When Ba31CaTi7SiN32 [P1] is calculated with r²SCANh, the volume of the conventional unit cell (Z = 1) is 1507 Å³.

We ran r²SCAN on K2CuVSe2S2 [Fdd2] and found that its volume of the conventional unit cell is 1685 Å³, its number of formula units Z is 8 and its volume per atom is 26.33 Å³.

We ran r²SCAN on the Cs-Rb-Au compound CsRb2Au7 [Amm2] and found that its cell volume (20 atoms) is 559.2 Å³.

When K2HgPdF6 (potassium mercury palladium fluoride) [P21/c] is calculated with r²SCAN, the unit cell volume is 348.2 Å³, the number of formula units Z is 2 and the volume per atom is 17.41 Å³.